Computed values

crystal & symmetry & case & functional & remark & result \\
\hline
lanthanum scandium palladium antimonide La$_2$ScPd$_4$Sb$_3$ & P-4m2 & - & DFT-r2SCAN & - & avg. Im ε$_{inter}$ for λ from 800 to 2500 nm 27 \\
Rb$_2$NaBO$_3$ & C2 & - & DFT-r2SCAN & - & calculated bandgap energy 3.41 eV \\
C$_6$H$_{18}$Cl$_3$InO$_3$S$_3$ & P-1 & - & r2SCAN+rVV10 shifted to the HSE06 gap & - & n(589 nm) at 25° from the a axis 1.65; RI at 589 nm (vibration direction 18° from b) 1.71; principal index of refraction at λ = 589 nm with vibration direction 38° from c 1.72 \\
BaTa2O3(AsO4)2 & R-3m & - & DFT-r2SCAN & - & E$_{form}$ -2.44 eV per atom \\
yttrium scandium gallium nitride YSc$_2$GaN & P4/mmm & - & DFT-PBEsol & - & density of states N(E) averaged over approximately E$_F$ ± 0.2 eV 0.426 states/eV per atom; shear modulus (VRH average) 82.81 GPa; VRH-averaged elastic modulus E 198.7 GPa; second-order elastic constant C$_{11}$ 232.7 GPa; second-order elastic constant C$_{12}$ 61.03 GPa; second-order elastic constant C$_{13}$ 39.86 GPa \\
intermetallic Ba$_{12}$Ag$_5$In & Immm & - & DFT-r2SCAN & - & net magnetic moment μ 0.03 μ_B/atom \\
WSeS/SbI$_3$ heterobilayer & - & - & r2SCAN+rVV10 with HSE06 band edges & this method failed a lab check: barrier for holes & valence band offset of SbI$_3$ with respect to WSeS -0.548 eV \\
Hf$_3$Pt$_2$PdZnIn$_2$ & Amm2 & (010) facet, 6.4-Å-thick slab & r2SCAN+SOC & - & work function φ 4.34 eV \\